Calculations on orthorhombic MgNiB4 (magnesium nickel boride) (Pbam) with DFT (r2SCAN) yield a Drude plasma frequency of 3.03 eV, an rms electron group velocity at EF of 3.13 ×10⁵ m/s, a bulk resistivity × electron mean free path of 18.8 ×10⁻¹⁶ Ω m², a plasma frequency along the direction where it is lowest of 2.58 eV, a maximum plasma frequency of 3.36 eV and a resistivity scaling figure of merit ρλ for the best axis of 16.5 ×10⁻¹⁶ Ω m². With DFT (r2SCAN), we obtain for monoclinic V2NiP3 (vanadium nickel phosphide) (C2/m) a Drude plasma frequency of 2.00 eV, an rms electron group velocity at EF of 2.17 ×10⁵ m/s, a bulk resistivity × electron mean free path of 29.1 ×10⁻¹⁶ Ω m², a plasma frequency along the direction where it is lowest of 1.73 eV, a maximum plasma frequency of 2.33 eV and a resistivity scaling figure of merit ρλ for the best axis of 22.1 ×10⁻¹⁶ Ω m². With DFT (r2SCAN), we obtain for WPd3Pt12 (P4/mmm) a Drude plasma frequency of 4.05 eV, an rms electron group velocity at EF of 2.76 ×10⁵ m/s, a bulk resistivity × electron mean free path of 9.97 ×10⁻¹⁶ Ω m², a plasma frequency along the direction where it is lowest of 2.47 eV, a maximum plasma frequency of 4.64 eV and a resistivity scaling figure of merit ρλ for the best axis of 7.91 ×10⁻¹⁶ Ω m². With DFT (r2SCAN), we obtain for monoclinic Zr4CO (P2/m) a Drude plasma frequency of 2.98 eV, an rms electron group velocity at EF of 2.86 ×10⁵ m/s, a bulk resistivity × electron mean free path of 17.5 ×10⁻¹⁶ Ω m², a plasma frequency along the direction where it is lowest of 2.49 eV, a maximum plasma frequency of 3.23 eV and a resistivity scaling figure of merit ρλ for the best axis of 15.1 ×10⁻¹⁶ Ω m². Calculations on trigonal intermetallic Ba2Rh4InSn (P-3m1) with DFT (r2SCAN) yield a Drude plasma frequency of 3.04 eV, an rms electron group velocity at EF of 4.71 ×10⁵ m/s, a bulk resistivity × electron mean free path of 29.3 ×10⁻¹⁶ Ω m², a plasma frequency along the direction where it is lowest of 0.53 eV, a maximum plasma frequency of 3.70 eV and a resistivity scaling figure of merit ρλ for the best axis of 19.8 ×10⁻¹⁶ Ω m². Calculations on TiTa2Fe8Al (P3m1) with DFT (r2SCAN) yield a Drude plasma frequency of 2.62 eV, an rms electron group velocity at EF of 2.28 ×10⁵ m/s, a bulk resistivity × electron mean free path of 17.4 ×10⁻¹⁶ Ω m², a plasma frequency along the direction where it is lowest of 2.55 eV, a maximum plasma frequency of 2.77 eV and a resistivity scaling figure of merit ρλ for the best axis of 15.4 ×10⁻¹⁶ Ω m². With DFT (r2SCAN), we obtain for orthorhombic intermetallic La3Ni3Zn (Cmcm) a Drude plasma frequency of 2.71 eV, an rms electron group velocity at EF of 2.83 ×10⁵ m/s, a bulk resistivity × electron mean free path of 20.7 ×10⁻¹⁶ Ω m², a plasma frequency along the direction where it is lowest of 2.24 eV, a maximum plasma frequency of 3.23 eV and a resistivity scaling figure of merit ρλ for the best axis of 15.5 ×10⁻¹⁶ Ω m². With r2SCAN+U, we obtain for trigonal MnRhIrO6 (manganese rhodium iridium oxide) (P-31c) a Drude plasma frequency of 1.70 eV, an rms electron group velocity at EF of 1.90 ×10⁵ m/s, a bulk resistivity × electron mean free path of 34.6 ×10⁻¹⁶ Ω m², a plasma frequency along the direction where it is lowest of 1.66 eV, a maximum plasma frequency of 1.79 eV and a resistivity scaling figure of merit ρλ for the best axis of 33.2 ×10⁻¹⁶ Ω m². Calculations on cubic NiInSb (nickel indium antimonide) (F-43m) with DFT (r2SCAN) yield a Drude plasma frequency of 5.16 eV, an rms electron group velocity at EF of 7.74 ×10⁵ m/s and a bulk resistivity × electron mean free path of 14.8 ×10⁻¹⁶ Ω m². With r2SCAN+rVV10, we obtain for La4IrAsSe2 (P2/m) a Drude plasma frequency of 2.14 eV, an rms electron group velocity at EF of 2.52 ×10⁵ m/s, a bulk resistivity × electron mean free path of 29.6 ×10⁻¹⁶ Ω m², a plasma frequency along the direction where it is lowest of 1.82 eV, a maximum plasma frequency of 2.36 eV and a resistivity scaling figure of merit ρλ for the best axis of 24.3 ×10⁻¹⁶ Ω m². Calculations on TiPt5 (Cmmm) with DFT (r2SCAN) yield a Drude plasma frequency of 4.64 eV, an rms electron group velocity at EF of 4.02 ×10⁵ m/s, a bulk resistivity × electron mean free path of 10.4 ×10⁻¹⁶ Ω m², a plasma frequency along the direction where it is lowest of 3.90 eV, a maximum plasma frequency of 5.04 eV and a resistivity scaling figure of merit ρλ for the best axis of 8.90 ×10⁻¹⁶ Ω m². Calculations on orthorhombic intermetallic Sr2LaPd (Cmcm) with DFT (r2SCAN) yield a Drude plasma frequency of 2.00 eV, an rms electron group velocity at EF of 2.75 ×10⁵ m/s, a plasma frequency along the direction where it is lowest of 1.94 eV, a maximum plasma frequency of 2.10 eV and a resistivity scaling figure of merit ρλ for the best axis of 31.5 ×10⁻¹⁶ Ω m². With DFT (r2SCAN), we obtain for tetragonal intermetallic Ag3Sn (I4/mmm) a Drude plasma frequency of 6.98 eV, an rms electron group velocity at EF of 10.6 ×10⁵ m/s, a bulk resistivity × electron mean free path of 11.4 ×10⁻¹⁶ Ω m², a plasma frequency along the direction where it is lowest of 6.49 eV, a maximum plasma frequency of 7.22 eV and a resistivity scaling figure of merit ρλ for the best axis of 10.9 ×10⁻¹⁶ Ω m². Calculations on rhombohedral Ag7CrF12 (silver chromium fluoride) (R-3) with r2SCAN+U yield a Drude plasma frequency of 1.05 eV, an rms electron group velocity at EF of 1.48 ×10⁵ m/s, a bulk resistivity × electron mean free path of 67.0 ×10⁻¹⁶ Ω m², a plasma frequency along the direction where it is lowest of 0.77 eV, a maximum plasma frequency of 1.17 eV and a resistivity scaling figure of merit ρλ for the best axis of 55.4 ×10⁻¹⁶ Ω m². Calculations on monoclinic La6CoAu2N (lanthanum cobalt gold nitride) (P21/c) with DFT (r2SCAN) yield a Drude plasma frequency of 1.76 eV, an rms electron group velocity at EF of 1.85 ×10⁵ m/s, a bulk resistivity × electron mean free path of 32.1 ×10⁻¹⁶ Ω m², a plasma frequency along the direction where it is lowest of 1.63 eV, a maximum plasma frequency of 1.89 eV and a resistivity scaling figure of merit ρλ for the best axis of 27.3 ×10⁻¹⁶ Ω m². With DFT (r2SCAN), we obtain for tetragonal intermetallic AgZnSn (I4/mmm) a Drude plasma frequency of 7.08 eV, an rms electron group velocity at EF of 11.9 ×10⁵ m/s, a bulk resistivity × electron mean free path of 12.7 ×10⁻¹⁶ Ω m², a plasma frequency along the direction where it is lowest of 6.31 eV, a maximum plasma frequency of 7.43 eV and a resistivity scaling figure of merit ρλ for the best axis of 11.6 ×10⁻¹⁶ Ω m². Calculations on tetragonal Ni12Sn3Sb (nickel tin antimonide) (P4/mmm) with DFT (r2SCAN) yield a Drude plasma frequency of 2.16 eV, an rms electron group velocity at EF of 3.01 ×10⁵ m/s, a bulk resistivity × electron mean free path of 33.1 ×10⁻¹⁶ Ω m², a plasma frequency along the direction where it is lowest of 1.86 eV, a maximum plasma frequency of 2.30 eV and a resistivity scaling figure of merit ρλ for the best axis of 28.7 ×10⁻¹⁶ Ω m². With DFT (r2SCAN), we obtain for La2Cu2Ga3 (Cmcm) a Drude plasma frequency of 2.67 eV, an rms electron group velocity at EF of 2.68 ×10⁵ m/s, a bulk resistivity × electron mean free path of 20.8 ×10⁻¹⁶ Ω m², a plasma frequency along the direction where it is lowest of 2.50 eV, a maximum plasma frequency of 2.78 eV and a resistivity scaling figure of merit ρλ for the best axis of 20.1 ×10⁻¹⁶ Ω m². With DFT (r2SCAN), we obtain for tetragonal ordered SrIn3.5Ga0.5 (P-4m2) a Drude plasma frequency of 3.53 eV, an rms electron group velocity at EF of 8.44 ×10⁵ m/s, a bulk resistivity × electron mean free path of 36.1 ×10⁻¹⁶ Ω m², a plasma frequency along the direction where it is lowest of 2.24 eV, a maximum plasma frequency of 4.02 eV and a resistivity scaling figure of merit ρλ for the best axis of 28.4 ×10⁻¹⁶ Ω m². Calculations on tetragonal intermetallic SrYGa4 (I-4m2) with DFT (r2SCAN) yield a Drude plasma frequency of 4.06 eV, an rms electron group velocity at EF of 5.33 ×10⁵ m/s, a bulk resistivity × electron mean free path of 16.5 ×10⁻¹⁶ Ω m², a plasma frequency along the direction where it is lowest of 3.52 eV, a maximum plasma frequency of 4.31 eV and a resistivity scaling figure of merit ρλ for the best axis of 14.4 ×10⁻¹⁶ Ω m². Calculations on tetragonal intermetallic HoRhIn5 (P4/mmm) with DFT (r2SCAN) yield a Drude plasma frequency of 4.94 eV, an rms electron group velocity at EF of 8.35 ×10⁵ m/s, a bulk resistivity × electron mean free path of 17.9 ×10⁻¹⁶ Ω m², a plasma frequency along the direction where it is lowest of 4.09 eV, a maximum plasma frequency of 5.31 eV and a resistivity scaling figure of merit ρλ for the best axis of 15.8 ×10⁻¹⁶ Ω m². Calculations on GeAs (R3m) with r2SCAN+rVV10 yield a Drude plasma frequency of 0.50 eV, an rms electron group velocity at EF of 3.17 ×10⁵ m/s, a bulk resistivity × electron mean free path of 674 ×10⁻¹⁶ Ω m², a plasma frequency along the direction where it is lowest of 0.40 eV, a maximum plasma frequency of 0.65 eV and a resistivity scaling figure of merit ρλ for the best axis of 434 ×10⁻¹⁶ Ω m². With DFT (r2SCAN), we obtain for rhombohedral intermetallic Nb2Cr3Ga (R-3m) a Drude plasma frequency of 4.14 eV, an rms electron group velocity at EF of 3.96 ×10⁵ m/s, a bulk resistivity × electron mean free path of 11.8 ×10⁻¹⁶ Ω m², a plasma frequency along the direction where it is lowest of 3.93 eV, a maximum plasma frequency of 4.24 eV and a resistivity scaling figure of merit ρλ for the best axis of 11.0 ×10⁻¹⁶ Ω m². Calculations on monoclinic Ag2Sn3Se8 (silver tin selenide) (C2/m) with r2SCAN+rVV10 yield a Drude plasma frequency of 1.51 eV, an rms electron group velocity at EF of 2.76 ×10⁵ m/s, a bulk resistivity × electron mean free path of 61.6 ×10⁻¹⁶ Ω m², a plasma frequency along the direction where it is lowest of 0.47 eV, a maximum plasma frequency of 1.96 eV and a resistivity scaling figure of merit ρλ for the best axis of 37.6 ×10⁻¹⁶ Ω m².